Calculated properties

crystal  symmetry  system  theory  remark  result  experimental value
BiSrI  No. 139  -  r2SCAN+rVV10  -  volume 35.0 Å³/atom  -
CaAuZn  Pnma  -  GGA-PBE  -  shear modulus 15.5 GPa; Young's modulus 43 GPa  -
MgK2Br4  No. 139  -  r2SCAN+rVV10  -  density 3.15 g/cm³; energy above competing phases 37 meV/atom; cohesive energy 3.21 eV/atom  -
Heusler AlTiRu2  No. 225  -  r2SCAN meta-GGA  -  density 8.30 g/cm³; energy above competing phases -3 meV/atom; cohesive energy 6.05 eV/atom; states at Fermi level 0.88 per eV per atom  -
AlInO3  No. 160  +2.4% biaxial strain in (0001), no Poisson relaxation  r2SCAN meta-GGA  doubtful  hole mass (harmonic mean over directions) 1.680 m_e  -
carbon dioxide phase I  -  -  GGA-PBEsol  -  calculated band gap 6.71 eV  -
Al5NbTi2  No. 123  -  GGA-PBE  -  density of states within about 0.2 eV of the Fermi level 0.463 states/eV per atom  -
TeOF2  No. 76  -  r2SCAN meta-GGA  -  net magnetic moment 0.00 μB/atom  -
Fe7K2O11  No. 1  -  r2SCAN+U  -  largest atomic moment 3.82 μB; magnetisation 0.16 T; lead of parallel spins over the best other order -196 meV per magnetic atom  -
Ga2BaH2  No. 164  (01-12) slab  r2SCAN+rVV10  -  surface energy 0.99 J/m2  -
B6P (boron subphosphide)  No. 166  (10-11) slab, 9.5 Å thick layer  GGA-PBE  -  calculated band gap 0.00 eV  bulk B6P (boron carbide type, R-3m): band gap = 3.3 eV (300 K, indirect, E perpendicular to c, optical absorption)
HSi2O3Cl  No. 143  -  r2SCAN+rVV10  -  density 1.87 g/cm³; energy above competing phases 37 meV/atom; cohesive energy 5.29 eV/atom  -